Calculated properties

| Formula | Space group | experimental value | Functional | Result |
|---|---|---|---|---|
| Ba3Ce2(CO3)5F2 | C2/m | - | HSE06 | calculated Eg (direct) 4.71 eV |
| TiZnCsCl6 | C2, No. 5 | - | HSE06 | calculated Eg (direct) 2.84 eV |
| C8H12IN3 | P-1 | - | r2SCAN+rVV10 | calculated Eg (direct) 3.72 eV; bandgap calculated with spin–orbit coupling (SOC) 3.44 eV |
| MnLaRbS3 | Cmcm, No. 63 | - | HSE06 | calculated Eg (direct) 3.09 eV |
| Zn2K2SbAs | P-6m2, No. 187 | - | r2SCAN+rVV10 | calculated Eg (direct) 0.06 eV; bandgap calculated with spin–orbit coupling (SOC) 0.00 eV |
| Tl5SbSe4 | C2/m, No. 12 | - | HSE06 | calculated Eg (direct) 0.50 eV; bandgap calculated with spin–orbit coupling (SOC) 0.34 eV; calculated direct gap Eg,dir with spin-orbit coupling included 0.38 eV |
| InF3 (indium fluoride) | Im-3, No. 204 | InF3 (R-3c): band gap = 8.2 eV | HSE06 | calculated Eg (direct) 6.38 eV; bandgap calculated with spin–orbit coupling (SOC) 6.38 eV |
| La2SiO5 (lanthanum oxyorthosilicate) | C2/c, No. 15 | La2SiO5 (P21/c): optical gap = 4.94 eV (undoped, indirect Tauc plot, diffuse reflectance) | HSE06 | calculated Eg (direct) 6.28 eV; bandgap calculated with spin–orbit coupling (SOC) 6.28 eV |